Simulation summary

Within DFT (r2SCAN), RbBe2F5 (rubidium beryllium fluoride) (#150) is found to have a total magnetic moment per atom of 0.00 μB per atom.

WIr intermetallic (#123) was studied in DFT (r2SCAN), where its total magnetic moment per atom equals 0.00 μB per atom.

Within DFT (r2SCAN), CuGaAl (R-3m) is found to have a total magnetic moment per atom of 0.00 μB per atom.

Within DFT (r2SCAN), Fe2VS3 (C2/c) is found to have a total magnetic moment per atom of 0.00 μB per atom.

TlSr2F2 (thallium strontium fluoride) (#139) was studied in r2SCAN+rVV10, where its total magnetic moment per atom equals 0.00 μB per atom.

PrPdSb (praseodymium palladium antimonide) (#187) was studied in DFT (r2SCAN) (remark: 4f moments left out), where its total magnetic moment per atom equals 0.00 μB per atom.

MgSn2F6 (magnesium tin fluoride) (#15) was studied in DFT (PBE), where its total magnetic moment per atom equals 0.00 μB per atom.

TbZrSb (terbium zirconium antimonide) (#139) was studied in DFT (r2SCAN) (remark: 4f moments left out; the magnetic order is undecided), where its total magnetic moment per atom equals 0.06 μB per atom.

Within DFT (r2SCAN), YNiAl4 intermetallic (#63) is found to have a total magnetic moment per atom of 0.00 μB per atom.

KHg(CN)2I (Cmcm) was studied in r2SCAN+rVV10, where its total magnetic moment per atom equals 0.00 μB per atom.

CaMn2SnBi (P3m1) was studied in DFT (r2SCAN), where its total magnetic moment per atom equals 0.08 μB per atom.

Within r2SCAN+U+rVV10, Cr2H3O6V (#31) is found to have a total magnetic moment per atom of 0.00 μB per atom.